Calculated properties

formula  method  remark  n-type SBH [eV]  p-type SBH [eV]
hexagonal CaAgP(101̄0) contacted by 1T-PdTe₂(0001)  r2SCAN+rVV10 with HSE06 band edges  this method failed a lab check: a barrier's change between two metals on one substrate  0.17  -0.03
rhombohedral AgScO₂(011̄2) contacted by L12 VRh₃(110)  r2SCAN+rVV10 with HSE06 band edges  this method failed a lab check: a barrier's change between two metals on one substrate  1.13  2.39
defect chalcopyrite ZnAl₂Se₄(100) contacted by L12 VIr₃(100)  r2SCAN+rVV10 with HSE06 band edges  this method failed a lab check: a barrier's change between two metals on one substrate  1.83  1.40
hexagonal WS₂(0001) contacted by hexagonal YB₂(101̄1)  r2SCAN+rVV10 with HSE06 band edges  this method failed a lab check: a barrier's change between two metals on one substrate  0.419  1.08
Ni₂B/GaSb(100) interface  r2SCAN with HSE06 band edges  this method failed its lab check  0.48  0.06
RuZn3 on 6H-SiC(0001)  r2SCAN with HSE06 band edges  this method failed its lab check  1.60  1.31
cubic ZnSe₂(100) contacted by hexagonal CrSb(101̄1)  r2SCAN+rVV10 with HSE06 band edges  this method failed a lab check: a barrier's change between two metals on one substrate  0.82  0.83
orthorhombic GeSe(100) contacted by rhombohedral Y₂C(0001)  r2SCAN+rVV10 with HSE06 band edges  this method failed a lab check: a barrier's change between two metals on one substrate  0.23  1.10
orthorhombic AlGaN₂(110) [wurtzite (10-10)] contacted by trigonal PtSe₂(0001)  r2SCAN+rVV10 with HSE06 band edges  this method failed a lab check: a barrier's change between two metals on one substrate  2.59  1.80
1L MoSSe (S side down) contacted by IrO₂(110)  r2SCAN+rVV10 with HSE06 band edges  this method failed a lab check: a barrier's change between two contacts, against spectra  1.17  0.780
P6422 TaSi2(10-10) on Fm-3m NaCl(100)  r2SCAN+rVV10 with HSE06 band edges  this method failed a lab check: a barrier's change between two metals on one substrate  1.66  5.02
trigonal CaI₂(0001) contacted by hexagonal LaZn₅(0001)  r2SCAN+rVV10 with HSE06 band edges  this method failed a lab check: a barrier's change between two metals on one substrate  0.811  3.47